First-principles data

| Crystal | Space group | System | Functional | Remark | Result |
|---|---|---|---|---|---|
| Mn₃Co₂Ni₇ | Pmmm | -2.25% uniaxial strain along [100] | LAK | - | calculated band gap Eg 0.00 eV |
| GeVTe₃ | P1̄ | - | r2SCAN+rVV10 | - | N(EF) with SOC 0.23 per eV per atom |
| Cu₂Cr₃TaS₈ | P2/m | cobalt replacing copper, 1 in 4 | HSE06 | not the ground state | average DOS within approximately ±0.4 eV of the Fermi level 0.017 states/eV per atom; M_tot per cell 20 μ_B; maximum atom-resolved spin moment 2.959 μ_B |
| C₆H₂N₃O₇Tl | P2₁/c | - | r2SCAN+rVV10 | - | ⟨V_Bader⟩(Tl) 27.4 Å3; ⟨V_Bader⟩(C) 9.0 Å3; ⟨V_Bader⟩(O) 15.2 Å3; ⟨V_Bader⟩(N) 7.2 Å3; ⟨V_Bader⟩(H) 4.7 Å3 |
| Fe₄Te₅ | P2/c | - | r2SCAN | - | ρ 5.50 g cm⁻³; energy relative to competing phases -7 meV atom⁻¹; atomisation energy per atom 3.46 eV per atom |
| Ca₂TbUO₆ | R3 | - | HSE06 | 4f levels left out | calculated minimum direct band gap 4.05 eV |
| SrPt₃Ge | Cmcm | - | r2SCAN | - | volume-normalised absorption cross-section of a small spherical particle in water over 400–700 nm 17 μm²/μm³; volume-normalised absorption cross-section of a small spherical particle in water over 700–1350 nm 4.1 μm²/μm³ |
| CaF2-type nickel disilicide | - | - | r2SCAN | - | volume-normalised absorption cross-section of a small spherical particle in water over 400–700 nm 7.5 μm²/μm³; volume-normalised absorption cross-section of a small spherical particle in water over 700–1350 nm 9.4 μm²/μm³ |
| Y₂FePt₄Si₃ | P4̄m2 | - | r2SCAN | metallic, and in good metals electrons carry most of the heat | Pugh ratio (K/G) 3.83; longitudinal speed of sound 4.58 km s⁻¹; shear sound velocity 2.02 km s⁻¹; average elastic wave velocity vm 2.28 km s⁻¹; Debye temp. 263 K; κ_min 0.72 W/m·K |
| Ge2Te3 | C2/m | - | G₀W₀@r2SCAN (with r2SCAN's spin-orbit coupling added) | - | calculated direct bandgap Eg,dir (G0W0 with SOC) 1.58 eV; smallest vertical gap minus band gap by single-shot GW including spin-orbit effects 0.19 eV |
| MgMo₂O₅ | Cmcm | chlorine replacing oxygen (next to 1 Mg and 3 Mo), 1 in 30 | r2SCAN | doubtful: the cells may differ in a second way, such as a distortion that only some of them made, so their differences needn't come from the stated change | average DOS within approximately ±0.4 eV of the Fermi level 0.316 states/eV per atom |
| La₂Ir₃AuSi₄ | P4̄m2 | - | r2SCAN | - | reflectivity for light of wavelength 450 nm 35 %; reflectivity for light of wavelength 550 nm 45 %; reflectivity for light of wavelength 633 nm 50 %; reflectivity for light of wavelength 650 nm 52 % |
| Ba₃InO₄F | I4/mcm | - | SevenNet-l3i5 (machine-learned potential) | - | lowest zone-centre optic mode frequency (negative when imaginary) -61.20 1/cm |
| Al₀.₅₆₂₅Ga₀.₄₃₇₅As₀.₈₇₅Sb₀.₁₂₅/AlAs heterostructure, strained to GaAs (001) | - | - | HSE06 with spin–orbit coupling | - | ΔEc (AlAs relative to Al₀.₅₆₂₅Ga₀.₄₃₇₅As₀.₈₇₅Sb₀.₁₂₅) -0.208 eV; ΔEv (Al₀.₅₆₂₅Ga₀.₄₃₇₅As₀.₈₇₅Sb₀.₁₂₅ relative to AlAs) 0.519 eV; calculated Eg(Al₀.₅₆₂₅Ga₀.₄₃₇₅As₀.₈₇₅Sb₀.₁₂₅) 1.660 eV; calculated Eg(AlAs) 1.971 eV |
| BaMgSi | P4/nmm | - | r2SCAN | - | electronic DOS at the Fermi energy 0.085 per eV per atom |
| Cs₂PuCl₄F₂ | C2/m | - | r2SCAN+U | - | Cl 3p PDOS per atom integrated over occupied states 5.5; DOS-weighted average of E − E_VBM over occupied Cl 3p states -1.23 eV; F 2p PDOS per atom integrated over occupied states 5.5; DOS-weighted average of E − E_VBM over occupied F 2p states -3.25 eV |
| InₓGa₁₋ₓAs (x = 0.875)/GaSb heterostructure, strained to AlSb (001) | - | - | HSE06 with spin–orbit coupling | - | ΔEc (GaSb relative to In₀.₈₇₅Ga₀.₁₂₅As) 0.818 eV; ΔEv (In₀.₈₇₅Ga₀.₁₂₅As relative to GaSb) -0.472 eV; calculated Eg(In₀.₈₇₅Ga₀.₁₂₅As) 0.119 eV; calculated Eg(GaSb) 0.466 eV |
| I-42m V3S(110) on I4/mcm CuAl2(110) | - | - | r2SCAN+rVV10 | - | work of separation W_sep 2.25 J/m^2; minimum interfacial distance 2.53 Å; contact potential -0.409 eV |
| Ca₂Pd₆Sn | C2/m | - | r2SCAN | - | volume-normalised absorption cross-section of a small spherical particle in water over 400–700 nm 22 μm²/μm³; volume-normalised absorption cross-section of a small spherical particle in water over 700–1350 nm 5.1 μm²/μm³ |
| CaBiBO₄ | C2/m | - | HISS | - | calculated band gap Eg 5.37 eV |
| Ba₂Pd₆PtGe | C2/m | - | r2SCAN | - | ρλ figure of merit along the worst transport axis 50.4 ×10⁻¹⁶ Ω m² |
| Pd₄Pt₄Ag | I4/mmm | - | r2SCAN | - | avg. Bader charge (Pd) 0.07 e; avg. Bader charge (Pt) -0.13 e; avg. Bader charge (Ag) 0.22 e |
| Sr5N2Se2 | C2/m | - | r2SCAN+rVV10 shifted to the HSE06 gap | - | static refractive index n(0) 2.30; high-frequency dielectric constant 5.29; index of refraction at 589 nm 2.59; long-wavelength birefringence 0.098; birefringence at 589 nm 0.171; direct absorption onset at α = 1 μm⁻¹ 1.97 eV |
| tungsten oxytetrabromide | I4 | at 300 K | r2SCAN+rVV10 | - | lattice thermal conductivity 2.6 W/m·K; phonon thermal conductivity of the isotopically pure crystal 2.6 W/m·K; lattice thermal conductivity at a grain size of 100 nm 2.1 W/m·K; thermal diffusivity of the lattice 1.8 mm²/s; constant-volume volumetric heat capacity ρc_v 1.44 MJ/(m³ K); specific-heat-weighted anharmonic phonon linewidth in percent of frequency 2.1 |
| Ru₃Ir₄Co | Amm2 | +3% uniaxial strain along [100] | LDA | - | average DOS within approximately ±0.2 eV of the Fermi level 1.135 states/eV per atom |
| K₂Mn(PO₄)₂ | P3̄ | - | r2SCAN+U | - | m* of holes parallel to the (001) plane 14 m₀; mh* along c 32 m₀ |
| monoclinic MoO₂(101̄)/rutile-type CoF₂(101) interface | - | - | r2SCAN+rVV10 | - | minimum interfacial distance 1.93 Å; potential step due to the interface dipole -0.59 eV |
| CuₓAg₁₋ₓAlS₂ (x = 0.5) | I4̄2d | random substitutional alloy | r2SCAN | - | enthalpy of mixing 13.8 meV atom⁻¹; regular-solution coefficient of the mixing energy 0.221 eV per shared site; ρ 3.72 g cm⁻³; relative volume deviation from Vegard's law -0.2 % |
| InAl₂BAs₄ | Amm2 | on the lattice of InAl2BP4 | HSE06 | - | calculated lowest direct bandgap 0.707 eV |
| Mg₂In₃Ga₂ | P1̄ | - | r2SCAN | - | modulus of rigidity (G) 16.1 GPa; modulus of elasticity 43.6 GPa; ν 0.35; ρ 5.61 g cm⁻³; bulk modulus (K) 48.1 GPa; universal elastic anisotropy index 1.6 |
| HfPdIn | P6̄2c | - | r2SCAN | - | In 5p PDOS per atom integrated over occupied states 2.4; occupied In 5p band center relative to the Fermi level -2.98 eV |
| ZrNbSn₂Te₇Se | Pm | - | rev-vdW-DF2 | - | ΔEf -0.40 eV per atom |